Computed values

Compound, Symmetry, Case, Functional, Remark, Result
Mn₂BaAs₂, "I4/mmm, No. 139", -, r2SCAN, -, energy above hull (E_hull) 0.0 meV per atom; E_coh per atom 3.84 eV per atom; ρ_calc 5.64 g/cc
GaCuTeS, "I2₁2₁2₁, No. 24", -, HSE06, -, calculated band gap 1.32 eV
Pt₃Yb₅, "P6₃/mcm, No. 193", -, r2SCAN, -, Yb 5d orbital occupancy per atom 1.7; Yb 5d-band center vs. EF (occupied states) -2.72 eV; Yb 4f orbital occupancy per atom 13.7; Yb 4f-band center vs. EF (occupied states) -0.26 eV; Pt 5d orbital occupancy per atom 9.0; Pt 5d-band center vs. EF (occupied states) -3.36 eV
YPt, Cmcm, -, r2SCAN, -, elastic stiffness C44 48.5 GPa; elastic stiffness C55 43.5 GPa; elastic stiffness C66 29.7 GPa
PbHf₄GeAs₆, "I4̄2m, No. 121", -, HSE06, -, K0 114 GPa
Sc₃Te₂S, "C2/m, No. 12", -, r²SCAN+rVV10, -, cell volume per atom 22.5 Å3/atom
Ru4CuGa5, P4/mmm, -, PET-MAD-S 1.6 (machine-learned potential), -, C44 73.39 GPa; ν (Hill average) 0.303; longitudinal wave velocity of the polycrystalline aggregate 5.159 km s⁻¹; polycrystalline shear wave velocity 2.744 km s⁻¹; ΘD (elastic) 384.1 K
Y2ZnTe, Cmcm, -, r²SCAN+rVV10, -, principal component of the electric field gradient at the zinc site -3.15 ×10²¹ V/m²; Zn quadrupolar asymmetry parameter ηQ 0.48; magnitude of CQ(Zn) 9.30 MHz; highest Zn NQR frequency 2.68 MHz; principal component of the electric field gradient at the tellurium site -2.32 ×10²¹ V/m²; Te quadrupolar asymmetry parameter ηQ 0.41
SrGeSe₂, "C2/c, No. 15", -, r²SCAN+rVV10, -, energy above hull (E_hull) 87 meV per atom; E_coh per atom 4.10 eV per atom; ρ_calc 4.68 g/cc
PtPd₂, "P3̄m1, No. 164", -, r2SCAN, -, Curie temp. 251 K; mean-field transition temperature TMF 324 K; Weiss temperature 323 K; spin-wave bandwidth 682 meV
β-Cs₂I₄O₁₁, -, "point defect V_{O}, 4e site (0.4, 0.03, 0.61), in equilibrium with the decomposition products of the host", r²SCAN with HSE06 band edges, further charges may be stable, midgap formation energy 1.68 eV
Tl2InNpI6, R3, -, r²SCAN+U, -, net magnetization 0.097 T
ZnCdTeSe, "Cc, No. 9", -, r²SCAN+rVV10 and r²SCAN, -, elastic stiffness C11 85.1 GPa; elastic stiffness C12 31.1 GPa; elastic stiffness C13 45.6 GPa; elastic stiffness C22 85.0 GPa; elastic stiffness C23 45.6 GPa; elastic stiffness C33 67.2 GPa
NiP₂O₆, "C2/c, No. 15", -, r²SCAN+U shifted to the HSE06 gap, -, n(0) 1.67; optical dielectric constant 2.79; 589 nm refractive index 1.68; birefringence in the long-wavelength limit 0.040; 589 nm birefringence 0.043; Abbe number 71
AlInCu₂Te₄, "I4̄, No. 82", "point defect Mg_{Al}, at the defect's most favorable μ limit", r²SCAN+rVV10 with HSE06 band edges, -, midgap formation energy -0.03 eV
AlCu₆Y₂, "P3̄m1, No. 164", -, r2SCAN, -, electronic DOS at the Fermi energy 0.42 per eV per atom